Calculated properties

Within r2SCAN meta-GGA, CrB3S6 (P6_3/m) is found to have a crystal density of 2.33 g/cm^3, an energy relative to competing phases of 26 meV/atom and a cohesive energy of 4.58 eV atom⁻¹.
Na3CuF5 (C2/c) was studied in r2SCAN meta-GGA, where its crystal density equals 3.33 g/cm^3, its energy relative to competing phases equals 88 meV/atom and its cohesive energy equals 3.80 eV atom⁻¹.
LiPO3 (P6_4) was studied in r2SCAN+rVV10, where its crystal density equals 1.54 g/cm^3, its energy relative to competing phases equals 129 meV/atom and its cohesive energy equals 5.10 eV atom⁻¹. Experimentally, LiPO3 (phase not stated) has a density of 2.461 g/cm³.
Th2Ni3S2 (R-3m) was studied in r2SCAN meta-GGA, where its crystal density equals 8.11 g/cm^3, its energy relative to competing phases equals 252 meV/atom, its cohesive energy equals 5.54 eV atom⁻¹ and its density of states at the Fermi energy equals 0.23 per eV per atom.
MgGaBr3 (R-3) was studied in vdW-DF3-opt2, where its crystal density equals 3.77 g/cm^3 and its energy relative to competing phases equals 43 meV/atom.
Na4Nb4Mo5O27 (C2) was studied in r2SCAN meta-GGA, where its crystal density equals 4.41 g/cm^3, its energy relative to competing phases equals 40 meV/atom and its cohesive energy equals 5.77 eV atom⁻¹.
Within r2SCAN meta-GGA, Pt2Au7In3 (P4/mmm) is found to have a crystal density of 16.42 g/cm^3, an energy relative to competing phases of 41 meV/atom, a cohesive energy of 3.75 eV atom⁻¹ and a density of states at the Fermi energy of 0.19 per eV per atom.
Within r2SCAN+rVV10, Li7SbTe2 (I4/mmm) is found to have a crystal density of 3.43 g/cm^3, an energy relative to competing phases of 18 meV/atom and a cohesive energy of 2.89 eV atom⁻¹.
LiV2O4 (P2/m) was studied in r2SCAN meta-GGA, where its crystal density equals 4.53 g/cm^3, its energy relative to competing phases equals 107 meV/atom, its cohesive energy equals 5.70 eV atom⁻¹ and its density of states at the Fermi energy equals 0.28 per eV per atom.
GdCl2 (P6_3/mmc) was studied in r2SCAN+rVV10, where its crystal density equals 4.86 g/cm^3 and its cohesive energy equals 4.73 eV atom⁻¹.
Within r2SCAN meta-GGA, CrFeCoSi (F-43m) is found to have a crystal density of 7.50 g/cm^3, an energy relative to competing phases of 138 meV/atom, a cohesive energy of 4.56 eV atom⁻¹ and a density of states at the Fermi energy of 0.47 per eV per atom.
CsBaVS4 (P21/m) was studied in GGA-PBE, where its crystal density equals 3.27 g/cm^3, its energy relative to competing phases equals -57 meV/atom and its cohesive energy equals 4.33 eV atom⁻¹.
Within r2SCAN meta-GGA, LiGeIrO4 (Imma) is found to have a crystal density of 7.42 g/cm^3, an energy relative to competing phases of 49 meV/atom and a cohesive energy of 4.98 eV atom⁻¹.
NaOH (Pbcm) was studied in r2SCAN meta-GGA, where its crystal density equals 2.34 g/cm^3, its energy relative to competing phases equals -135 meV/atom and its cohesive energy equals 3.52 eV atom⁻¹. In experiments on NaOH (Cmcm), the density is 2.03 g/cm³ and the cohesive energy is 999.75 kJ/mol, or 3.4539 eV per atom (298 K).
GdNiP (I4_1md) was studied in r2SCAN meta-GGA, where its crystal density equals 7.95 g/cm^3, its energy relative to competing phases equals 11 meV/atom, its cohesive energy equals 5.30 eV atom⁻¹ and its density of states at the Fermi energy equals 0.44 per eV per atom.
Within r2SCAN+rVV10, CaLaCo4B4 (P4/mmm) is found to have a crystal density of 6.02 g/cm^3, a cohesive energy of 5.55 eV atom⁻¹ and a density of states at the Fermi energy of 0.34 per eV per atom.
Within GGA-PBE, AgBrCl4 (C2/c) is found to have a crystal density of 2.93 g/cm^3, an energy relative to competing phases of 58 meV/atom and a cohesive energy of 1.77 eV atom⁻¹.
HgFe2TaO6 (P-1) was studied in r2SCAN+U, where its crystal density equals 5.80 g/cm^3 and its energy relative to competing phases equals 80 meV/atom.
BaAg2S2 (P-3m1) was studied in r2SCAN+rVV10, where its crystal density equals 5.86 g/cm^3, its energy relative to competing phases equals 10 meV/atom and its cohesive energy equals 4.00 eV atom⁻¹.
Within r2SCAN meta-GGA, HfBeB (P6_3/mmc) is found to have a crystal density of 9.78 g/cm^3, a cohesive energy of 6.10 eV atom⁻¹ and a density of states at the Fermi energy of 0.32 per eV per atom.
Within GGA-PBE, MgHfH6 (Pm-3) is found to have a crystal density of 6.36 g/cm^3, an energy relative to competing phases of 94 meV/atom and a cohesive energy of 2.84 eV atom⁻¹.
Ti2Ta2CuGe (F222) was studied in r2SCAN meta-GGA, where its crystal density equals 10.26 g/cm^3, its cohesive energy equals 5.80 eV atom⁻¹ and its density of states at the Fermi energy equals 0.987 per eV per atom.
Within r2SCAN meta-GGA, Na2Li3Ta5S10 (R3m) is found to have a crystal density of 6.52 g/cm^3, an energy relative to competing phases of 4 meV/atom and a cohesive energy of 5.22 eV atom⁻¹.
Within r2SCAN+rVV10, Cs2MoSe4 (Pnma) is found to have a crystal density of 4.49 g/cm^3, an energy relative to competing phases of -38 meV/atom and a cohesive energy of 3.66 eV atom⁻¹.